According to r²SCAN, Ag2LaYSe4 [P2/m, No. 10] (on the lattice of Na2LaYSe4) has a lowest ω_opt(Γ) (< 0 if imaginary) of -32.02 cm-1, an average high-frequency dielectric constant of 7.305 and a n_avg (long-wavelength limit, mean over directions) of 2.703. At the PET-MAD-S 1.6 (machine-learned potential) level, InGa2Al2P5 [I-4m2] (on the lattice of InGa2Al2As5) shows a lowest ω_opt(Γ) (< 0 if imaginary) of 69.69 cm-1. According to rVV10, SnTa2S4Se2 [C2/m, No. 12] has a lowest ω_opt(Γ) (< 0 if imaginary) of 13.42 cm-1. According to MACE-MPA-0 (machine-learned potential), Zr2CoPtCu2Al2 [P-4m2, No. 115] has a lowest ω_opt(Γ) (< 0 if imaginary) of 42.31 cm-1. According to r²SCAN, L10 VPt (+3% biaxial strain in the (100) plane) has a lowest ω_opt(Γ) (< 0 if imaginary) of 140.8 cm-1. According to GGA-PBEsol, Zr2CoAs4 [P-4m2, No. 115] has a lowest ω_opt(Γ) (< 0 if imaginary) of 87.98 cm-1. At the HSE06 level, Ba3Sc2ZrO9 [P-3m1] shows a lowest ω_opt(Γ) (< 0 if imaginary) of 77.45 cm-1. At the r²SCAN level, AlSc4InN6 [P3m1, No. 156] shows a lowest ω_opt(Γ) (< 0 if imaginary) of 91.56 cm-1, a mean κ_lat (T = 300 K) of 9.024 W m-1 K-1, a phonon thermal conductivity perpendicular to the c-axis at 300 K of 9.998 W m-1 K-1 and an average lattice thermal conductivity of the isotopically pure crystal at 300 K of 9.029 W m-1 K-1. According to r²SCAN, Ta4Nb3 [I4/mmm, No. 139] has a lowest ω_opt(Γ) (< 0 if imaginary) of 43.91 cm-1. At the r²SCAN level, CdAl4As4S [R3m, No. 160] (+1% biaxial strain in the (10-10) plane, other dimensions held) shows a lowest ω_opt(Γ) (< 0 if imaginary) of 42.88 cm-1. At the HSE06 level, ScY3Ga2N6 [P3m1, No. 156] (on the lattice of ScIn3Ga2N6) shows a lowest ω_opt(Γ) (< 0 if imaginary) of 32.44 cm-1. According to PET-OMat-S (machine-learned potential), Sc3HfC2Sb2 [P3m1, No. 156] has a lowest ω_opt(Γ) (< 0 if imaginary) of 60.24 cm-1.